First-principles data

* SrRhAgP (P4/nmm): r2SCAN meta-GGA V_zz(Ag) 11.8 ×10²¹ V/m², EFG asymmetry parameter η at the Ag site 0.00, V_zz(P) -2.83 ×10²¹ V/m², EFG asymmetry parameter η at the P site 0.00
* hexagonal ScPdAs (P-62m, hexagonal): r2SCAN meta-GGA V_zz(Sc) -0.99 ×10²¹ V/m², EFG asymmetry parameter η at the Sc site 0.95, magnitude of e²qQ/h at the Sc site 5.29 MHz, highest ν_NQR(Sc) 1.02 MHz
* Sc3GaO6 (R-3): r2SCAN meta-GGA V_zz(Sc) -3.20 ×10²¹ V/m², EFG asymmetry parameter η at the Sc site 0.55, magnitude of e²qQ/h at the Sc site 17.0 MHz, highest ν_NQR(Sc) 3.53 MHz
* rhombohedral Hf4C2S (R-3m, rhombohedral): r2SCAN meta-GGA V_zz(C) 0.17 ×10²¹ V/m², EFG asymmetry parameter η at the C site 0.00, V_zz(S) 3.17 ×10²¹ V/m², EFG asymmetry parameter η at the S site 0.00, magnitude of e²qQ/h at the S site 5.32 MHz, highest ν_NQR(S) 2.66 MHz
* anhydrous guanine (C5H5N5O): r2SCAN+rVV10 V_zz(O) -12.2 ×10²¹ V/m², EFG asymmetry parameter η at the O site 0.86, magnitude of e²qQ/h at the O site 7.56 MHz, highest ν_NQR(O) 2.05 MHz
* tetragonal Fr2CaBr2Cl2 (I4/mmm, tetragonal): r2SCAN+rVV10 V_zz(Br) 4.07 ×10²¹ V/m², EFG asymmetry parameter η at the Br site 0.00, magnitude of e²qQ/h at the Br site 30.4 MHz, highest ν_NQR(Br) 15.2 MHz, V_zz(Cl) 3.53 ×10²¹ V/m², EFG asymmetry parameter η at the Cl site 0.19
* Zr5Te (C2/m): r2SCAN meta-GGA V_zz(Te) -10.5 ×10²¹ V/m², EFG asymmetry parameter η at the Te site 0.32
* monoclinic BaNi2Sb2 (C2/m, monoclinic): r2SCAN meta-GGA V_zz(Ba) -5.35 ×10²¹ V/m², EFG asymmetry parameter η at the Ba site 0.27, magnitude of e²qQ/h at the Ba site 30.5 MHz, highest ν_NQR(Ba) 15.4 MHz, V_zz(Ni) -1.54 ×10²¹ V/m², EFG asymmetry parameter η at the Ni site 0.80
* tetragonal Rb2Li2TiS4 (P42/mcm, tetragonal): r2SCAN+rVV10 V_zz(Rb) -0.57 ×10²¹ V/m², EFG asymmetry parameter η at the Rb site 0.73, magnitude of e²qQ/h at the Rb site 1.83 MHz, highest ν_NQR(Rb) 0.994 MHz, V_zz(Li) 0.059 ×10²¹ V/m², EFG asymmetry parameter η at the Li site 0.47
* orthorhombic Y2Co2SiC (Immm, orthorhombic): r2SCAN meta-GGA V_zz(Si) -5.26 ×10²¹ V/m², EFG asymmetry parameter η at the Si site 0.75, V_zz(C) -2.47 ×10²¹ V/m², EFG asymmetry parameter η at the C site 0.38
* tetragonal RbPdAsS4 (I4/mcm, tetragonal): r2SCAN+rVV10 V_zz(Rb) 2.16 ×10²¹ V/m², EFG asymmetry parameter η at the Rb site 0.00, magnitude of e²qQ/h at the Rb site 6.97 MHz, highest ν_NQR(Rb) 3.49 MHz, V_zz(As) -3.16 ×10²¹ V/m², EFG asymmetry parameter η at the As site 0.00
* BaRuCl6 (C2/c): r2SCAN+rVV10 V_zz(Ba) -2.43 ×10²¹ V/m², EFG asymmetry parameter η at the Ba site 0.05, magnitude of e²qQ/h at the Ba site 13.9 MHz, highest ν_NQR(Ba) 6.94 MHz, V_zz(Ru) 16.8 ×10²¹ V/m², EFG asymmetry parameter η at the Ru site 0.09
* monoclinic Na4Pu3MoN8 (Cm, monoclinic): r2SCAN meta-GGA V_zz(Mo) 13.8 ×10²¹ V/m², EFG asymmetry parameter η at the Mo site 0.07, magnitude of e²qQ/h at the Mo site 7.35 MHz, highest ν_NQR(Mo) 2.20 MHz
* La2NiRh2Si3 (Amm2): r2SCAN meta-GGA V_zz(Ni) 8.21 ×10²¹ V/m², EFG asymmetry parameter η at the Ni site 0.26, magnitude of e²qQ/h at the Ni site 32.2 MHz, highest ν_NQR(Ni) 16.3 MHz
* tetragonal HfNbMoZn (P4mm, tetragonal): r2SCAN meta-GGA V_zz(Zn) -2.01 ×10²¹ V/m², EFG asymmetry parameter η at the Zn site 0.00, magnitude of e²qQ/h at the Zn site 5.93 MHz, highest ν_NQR(Zn) 1.78 MHz
* orthorhombic RbInH2 (Pnma, orthorhombic): r2SCAN meta-GGA V_zz(Rb) 3.07 ×10²¹ V/m², EFG asymmetry parameter η at the Rb site 0.14, magnitude of e²qQ/h at the Rb site 9.90 MHz, highest ν_NQR(Rb) 4.97 MHz, V_zz(In) 7.35 ×10²¹ V/m², EFG asymmetry parameter η at the In site 0.23
* rhombohedral CaMgIn4S8 (R3m, rhombohedral): r2SCAN meta-GGA V_zz(Ca) 0.57 ×10²¹ V/m², EFG asymmetry parameter η at the Ca site 0.00, magnitude of e²qQ/h at the Ca site 0.562 MHz, highest ν_NQR(Ca) 0.121 MHz, V_zz(Mg) -0.14 ×10²¹ V/m², EFG asymmetry parameter η at the Mg site 0.00
* cubic Fr6RaCl8 (Fm-3m, cubic): r2SCAN+rVV10 V_zz(Fr) 7.03 ×10²¹ V/m², EFG asymmetry parameter η at the Fr site 0.82, V_zz(Ra) 0.00 ×10²¹ V/m²
* orthorhombic CaPd5Si3 (Pnma, orthorhombic): r2SCAN meta-GGA V_zz(Ca) 0.92 ×10²¹ V/m², EFG asymmetry parameter η at the Ca site 0.71, magnitude of e²qQ/h at the Ca site 0.905 MHz, highest ν_NQR(Ca) 0.184 MHz
* monoclinic Co5SbO8 (C2/c, monoclinic): r2SCAN+U V_zz(Sb) -1.86 ×10²¹ V/m², EFG asymmetry parameter η at the Sb site 0.76, magnitude of e²qQ/h at the Sb site 24.4 MHz, highest ν_NQR(Sb) 6.73 MHz
* orthorhombic HgZnNi2F8 (Cmmm, orthorhombic): r2SCAN+U V_zz(Zn) 2.35 ×10²¹ V/m², EFG asymmetry parameter η at the Zn site 0.63, magnitude of e²qQ/h at the Zn site 6.93 MHz, highest ν_NQR(Zn) 1.95 MHz, V_zz(Ni) -2.73 ×10²¹ V/m²
* KPbTiCl6 (Cc): r2SCAN+U+rVV10 V_zz(K) 0.90 ×10²¹ V/m², EFG asymmetry parameter η at the K site 0.17, magnitude of e²qQ/h at the K site 1.31 MHz, highest ν_NQR(K) 0.658 MHz, V_zz(Pb) -5.88 ×10²¹ V/m², EFG asymmetry parameter η at the Pb site 0.32
* tetragonal Cs2Na(NH2)3 (P42/m, tetragonal): r2SCAN meta-GGA V_zz(Na) 0.68 ×10²¹ V/m², EFG asymmetry parameter η at the Na site 0.63, magnitude of e²qQ/h at the Na site 1.70 MHz, highest ν_NQR(Na) 0.905 MHz
* LiGdYbS3 (C2/m): r2SCAN meta-GGA V_zz(Li) -0.13 ×10²¹ V/m², EFG asymmetry parameter η at the Li site 0.55, magnitude of e²qQ/h at the Li site 0.128 MHz, highest ν_NQR(Li) 0.067 MHz, V_zz(Gd) -1.34 ×10²¹ V/m², EFG asymmetry parameter η at the Gd site 0.71
* CaRh2IrC (P4/mmm): r2SCAN meta-GGA V_zz(Ca) 0.90 ×10²¹ V/m², EFG asymmetry parameter η at the Ca site 0.00, magnitude of e²qQ/h at the Ca site 0.888 MHz, highest ν_NQR(Ca) 0.190 MHz
* orthorhombic Mg3MoN4 (Pmn21, orthorhombic): r2SCAN meta-GGA V_zz(Mo) 4.07 ×10²¹ V/m², EFG asymmetry parameter η at the Mo site 0.23, magnitude of e²qQ/h at the Mo site 2.16 MHz, highest ν_NQR(Mo) 0.642 MHz
* monoclinic BeAlH5 (P21, monoclinic): r2SCAN meta-GGA V_zz(Be) -0.091 ×10²¹ V/m², EFG asymmetry parameter η at the Be site 0.31, magnitude of e²qQ/h at the Be site 0.116 MHz, highest ν_NQR(Be) 0.059 MHz, V_zz(Al) 0.32 ×10²¹ V/m², EFG asymmetry parameter η at the Al site 0.32
* orthorhombic Ba4BiInO8 (Cmmm, orthorhombic): r2SCAN meta-GGA V_zz(Bi) -4.96 ×10²¹ V/m², EFG asymmetry parameter η at the Bi site 0.27, magnitude of e²qQ/h at the Bi site 50.6 MHz, highest ν_NQR(Bi) 8.38 MHz, V_zz(In) -13.5 ×10²¹ V/m², EFG asymmetry parameter η at the In site 0.03
* trigonal Rb3ReO5 (P3121, trigonal): r2SCAN meta-GGA V_zz(Re) -44.3 ×10²¹ V/m², EFG asymmetry parameter η at the Re site 0.11, magnitude of e²qQ/h at the Re site 2078 MHz, highest ν_NQR(Re) 622 MHz
* monoclinic C4H4BrCsN2O3 (P21/c, monoclinic): r2SCAN+rVV10 V_zz(Cs) 5.74 ×10²¹ V/m², EFG asymmetry parameter η at the Cs site 0.44, magnitude of e²qQ/h at the Cs site 0.476 MHz, highest ν_NQR(Cs) 0.100 MHz, V_zz(Br) 4.69 ×10²¹ V/m², EFG asymmetry parameter η at the Br site 0.83
* hexagonal FrNbTe3 (P63mc, hexagonal): r2SCAN+rVV10 V_zz(Te) 20.6 ×10²¹ V/m², EFG asymmetry parameter η at the Te site 0.59
* orthorhombic LiTl2CuS2 (Ibam, orthorhombic): r2SCAN+rVV10 V_zz(Li) 0.019 ×10²¹ V/m², EFG asymmetry parameter η at the Li site 0.94, magnitude of e²qQ/h at the Li site 0.018 MHz, highest ν_NQR(Li) 0.010 MHz, V_zz(Tl) -1.69 ×10²¹ V/m², EFG asymmetry parameter η at the Tl site 0.13